Computed values

Crystal  Method  Remark  Result
cubic AlP (110)/cubic SiC2N4 (110)  r2SCAN+rVV10  -  work of separation 0.454 J/m²; shortest distance across 1.86 Å; interface dipole 0.627 eV
hexagonal Nb2GaC (0001)/hexagonal BN (0001)  r2SCAN+rVV10  this method failed a lab check: work of separation  work of separation 0.999 J/m²
cubic CaS (100)/rhombohedral CaCN2 (01-12)  r2SCAN+rVV10  -  work of separation 0.515 J/m²; shortest distance across 2.55 Å; interface dipole 0.476 eV
fcc Pt (110)/tetragonal Y2BiO2 (101)  r2SCAN+rVV10  -  work of separation 2.58 J/m²; shortest distance across 2.17 Å; contact potential 1.83 eV
rhombohedral B13C2 (01-12)/tetragonal BaSrTi2O6 (100) [perovskite (110)]  r2SCAN+rVV10  this method failed a lab check: work of separation  work of separation 2.45 J/m²
tetragonal HfO2 (001)/tetragonal Si3Ge (110) [diamond structure (100)]  r2SCAN+rVV10  -  work of separation 0.86 J/m²; shortest distance across 1.73 Å; interface dipole -0.47 eV
tetragonal InGaP2 (112) [zincblende (110)]/zinc-blende BeTe (110)  r2SCAN+rVV10  -  work of separation 1.52 J/m²; shortest distance across 2.13 Å; interface dipole 0.02 eV
tetragonal ZnP2 (001)/γ-Sr2GeSe4 (010)  r2SCAN+rVV10  -  work of separation 0.48 J/m²; shortest distance across 2.47 Å; interface dipole 0.90 eV
tetragonal LaOBr (001)/cubic Lu2O3 (110)  r2SCAN+rVV10  -  work of separation 0.32 J/m²; shortest distance across 3.10 Å; interface dipole -0.10 eV
rhombohedral SrCN2 (01-12)/tetragonal CdZnTe2 (100) [zincblende (110)]  r2SCAN+rVV10  -  work of separation 0.428 J/m²; shortest distance across 2.35 Å; interface dipole -1.53 eV
perovskite GdScO3 (100)/fluorite CaF2 (110)  r2SCAN+rVV10  -  work of separation 1.22 J/m²; shortest distance across 2.17 Å; interface dipole 1.93 eV
orthorhombic BaPd (010)/cubic KCl (100)  r2SCAN+rVV10  this method failed a lab check: work of separation  work of separation 0.492 J/m²
C-ended Ti3AlC (001) with an Y (0001) overlayer  r2SCAN+rVV10  -  work of separation 2.72 J/m²; work of adhesion (at most twice the metal's surface energy) 2.42 J/m²; contact angle 0 degrees; spacing 2.23 Å
Fm-3m PbS(111) on R3m MoS2(0001)  r2SCAN+rVV10  -  work of separation 0.26 J/m²; shortest distance across 3.27 Å; interface dipole -0.59 eV
hexagonal Cr2AlC (0001)/cubic YH2 (111)  r2SCAN+rVV10  -  work of separation 2.84 J/m²; shortest distance across 1.72 Å; contact potential 1.83 eV
rhombohedral Sb2TeSe2 (0001)/orthorhombic Cd2GeAs4 (100)  r2SCAN+rVV10  -  work of separation 0.365 J/m²; shortest distance across 3.19 Å; interface dipole -0.327 eV
F-43m BN(110) on I41/a BaMoO4(112)  r2SCAN+rVV10  -  work of separation 0.98 J/m²; shortest distance across 1.47 Å; interface dipole 1.55 eV
hexagonal C (0001)/bcc W (111)  r2SCAN+rVV10  -  work of separation 1.07 J/m²; shortest distance across 2.19 Å; contact potential 0.143 eV
cubic AlAs (110)/tetragonal CuInSe2 (110)  r2SCAN+rVV10  -  work of separation 1.49 J/m²; shortest distance across 2.36 Å; interface dipole 0.00 eV
monoclinic As2Te3 (201)/orthorhombic K2PtS2 (001)  r2SCAN+rVV10  -  work of separation 0.328 J/m²; shortest distance across 3.35 Å; interface dipole 2.06 eV
body-centered tetragonal In (101)/trigonal NiTe2 (0001)  r2SCAN+rVV10  -  work of separation 0.81 J/m²; shortest distance across 3.08 Å; contact potential -0.69 eV
Cmcm InPO4(011) on Cmcm Ta3N5(110)  r2SCAN+rVV10  -  work of separation 1.49 J/m²; shortest distance across 2.02 Å; interface dipole 1.21 eV
α-Mg3Sb2 (10-11)/rock-salt LiI (100)  r2SCAN+rVV10  -  work of separation 0.400 J/m²; shortest distance across 2.80 Å; interface dipole -0.0145 eV
β-W (100)/δ-Ni2Si (100)  r2SCAN+rVV10  -  work of separation 5.06 J/m²; shortest distance across 2.41 Å; contact potential 0.495 eV